Calculations on orthorhombic Mg₃(SO₄)₂(SeO₄) in Cmcm with r²SCAN+U, scaled to measurement yield a photoluminescence (PL) emission energy of divalent manganese from r2SCAN with a Hubbard U correction of 1.80 eV. Calculations on Ta2NiAl3 in R-3m with PBEsol (remark: without LO-TO splitting) yield a top zone-centre optical mode of 554 cm-1. Calculations on Na2YNpSe4 in P2/m with r²SCAN+rVV10 yield an average net Bader charge per Na atom of 0.86 e, an average net Bader charge per Y atom of 1.96 e, an average net Bader charge per Np atom of 1.79 e and an average net Bader charge per Se atom of -1.37 e. Calculations on Hᵢ in orthorhombic Be₂Te₇Cl₆ in Pnnm with r²SCAN+rVV10 with HSE06 band edges yield an E_ZPL (hole capture, initial charge 0) of 0.98 eV, a reorganisation energy λ for hole capture by a centre of charge 0 of 0.55 eV, an average phonon energy ⟨ħω⟩ for hole trapping at a defect of charge 0 of 13 meV, a lower-bound estimate of the Huang–Rhys parameter S for hole trapping in charge state 0 of 41.2, a classical NMP hole-capture barrier (initial charge state 0) of 0.08 eV and a peak photon energy emitted if hole capture by the 0 charge state is radiative of 0.43 eV.